* potassium blue bronze (K<sub>3</sub>Mo<sub>10</sub>O<sub>30</sub>): vdW-DF2 longitudinal acoustic velocity (v<sub>L</sub>) 4.82 km/s, transverse sound velocity v<sub>t</sub> 2.83 km/s, characteristic Debye temperature Θ 349 K [lab value: K0.30MoO3 (alloy, C2/m): Debye temperature 320 K (calorimetric, low-temperature specific heat)]